First-principles data

Q: What does r²SCAN give for SrZnSn₂ intermetallic (P2₁/m, No. 11)?
A: The field gradient Vzz (Sr) is 1.50 ×10²¹ V/m², the field gradient's asymmetry (Sr) is 0.80, the quadrupole coupling size (Sr) is 11.1 MHz, the highest NQR line (Sr) is 1.75 MHz, the field gradient Vzz (Zn) is -2.61 ×10²¹ V/m² and the field gradient's asymmetry (Zn) is 0.81.